DyCoSi (Pnma, orthorhombic) by r²SCAN → largest spin moment within a sphere without 4f moments 1.01 μB, mean spin splitting in the top 1 eV of filled states 0.044 eV, mean spin splitting in the bottom 1 eV of empty states 0.072 eV, largest spin polarisation of a current 14 %, best other order less best altermagnet 22 meV per magnetic atom
NdCrTeO6 (P-31c, trigonal) by r2SCAN+U → largest spin moment within a sphere without 4f moments 2.43 μB
Pr3Co3Ga (Cmcm, orthorhombic) by r²SCAN → largest spin moment within a sphere without 4f moments 1.55 μB, best other order less best altermagnet -112 meV per magnetic atom